Formula	Symmetry	System	Method	Remark	Result
SrCa2P2	P-3m1	interstitial P, in the growth that favours it most	r²SCAN+rVV10 with HSE06 band edges	further charges may be stable	formation energy E_f of the defect with charge +3 for a Fermi level at the top of the valence band 0.78 eV; formation energy E_f of the defect with charge +2 for a Fermi level at the top of the valence band 0.82 eV; formation energy E_f of the defect with charge +1 for a Fermi level at the top of the valence band 1.15 eV; formation energy E_f of the defect with charge 0 for a Fermi level at the top of the valence band 2.30 eV; formation energy E_f of the defect with charge -1 for a Fermi level at the top of the valence band 3.45 eV; formation energy E_f of the defect with charge -2 for a Fermi level at the top of the valence band 5.35 eV
Sr7H12Cl2	P-6, hexagonal	holes in the valence band	r²SCAN + SOC	-	Seebeck coefficient at 900 K and a carrier concentration of 1e+18 cm⁻³ 820 μV/K; Seebeck coefficient at 900 K and a carrier concentration of 1e+19 cm⁻³ 622 μV/K; Seebeck coefficient at 900 K and a carrier concentration of 1e+20 cm⁻³ 423 μV/K; Seebeck coefficient at 900 K and a carrier concentration of 1e+21 cm⁻³ 224 μV/K
tantalum niobium carbide (TaNb4C4)	I4/m, tetragonal	-	r²SCAN+rVV10	-	bulk elastic modulus 269 GPa
MnSnSb2O8	Cmmm	-	r²SCAN+U	-	shear modulus 88.1 GPa; Young's modulus E 228 GPa; Poisson ratio 0.29; ρ 6.34 g/cm^3; bulk modulus −V(∂P/∂V) 178 GPa; Ranganathan–Ostoja-Starzewski anisotropy index 1.7